| compound | space group | functional | result |
|---|---|---|---|
| MnCoIrSi | F-43m | DFT-r2SCAN | formation energy relative to the convex hull 0.0 meV/atom; cohesive energy Ec 5.50 eV atom⁻¹; density of states at the Fermi level 0.22 per eV per atom; Sommerfeld parameter γ from the bare DOS at EF 2.08 mJ/(mol K²); ρ 11.22 g/cm^3; DFT+SOC formation energy -0.557 eV atom⁻¹ |
| rhombohedral GaNV₂ | #166 | DFT-r2SCAN | formation energy relative to the convex hull 46 meV/atom; cohesive energy Ec 5.07 eV atom⁻¹; density of states at the Fermi level 0.62 per eV per atom; Sommerfeld parameter γ from the bare DOS at EF 5.80 mJ/(mol K²); ρ 6.45 g/cm^3 |
| Ag3SiS4 | Pmn21 | DFT-r2SCAN | formation energy relative to the convex hull 32 meV/atom; cohesive energy Ec 3.49 eV atom⁻¹; density of states at the Fermi level 0.69 per eV per atom; Sommerfeld parameter γ from the bare DOS at EF 13.04 mJ/(mol K²); ρ 4.62 g/cm^3 |
| tetragonal AuTa₂Zn | #99 | DFT-r2SCAN | formation energy relative to the convex hull 83 meV/atom; cohesive energy Ec 5.29 eV atom⁻¹; density of states at the Fermi level 0.59 per eV per atom; Sommerfeld parameter γ from the bare DOS at EF 5.52 mJ/(mol K²); ρ 15.5 g/cm^3; DFT+SOC formation energy -0.099 eV atom⁻¹ |
| cubic InPtScZn | #216 | DFT-r2SCAN | formation energy relative to the convex hull 71 meV/atom; cohesive energy Ec 4.11 eV atom⁻¹; density of states at the Fermi level 0.42 per eV per atom; Sommerfeld parameter γ from the bare DOS at EF 3.92 mJ/(mol K²); ρ 9.95 g/cm^3; DFT+SOC formation energy -0.706 eV atom⁻¹ |
| monoclinic Ba₅Pt | #8 | DFT-r2SCAN | formation energy relative to the convex hull 74 meV/atom; cohesive energy Ec 2.96 eV atom⁻¹; density of states at the Fermi level 0.77 per eV per atom; Sommerfeld parameter γ from the bare DOS at EF 10.92 mJ/(mol K²); ρ 4.51 g/cm^3; DFT+SOC formation energy -0.291 eV atom⁻¹ |
| orthorhombic Rh₃Te₂ | #63 | DFT-r2SCAN | formation energy relative to the convex hull 36 meV/atom; cohesive energy Ec 4.45 eV atom⁻¹; density of states at the Fermi level 0.62 per eV per atom; Sommerfeld parameter γ from the bare DOS at EF 7.35 mJ/(mol K²); ρ 10.39 g/cm^3; DFT+SOC formation energy -0.266 eV atom⁻¹ |
| orthorhombic InMn₂O₅ | #63 | r2SCAN+U | formation energy relative to the convex hull 100 meV/atom; density of states at the Fermi level 0.10 per eV per atom; Sommerfeld parameter γ from the bare DOS at EF 1.92 mJ/(mol K²); ρ 5.28 g/cm^3 |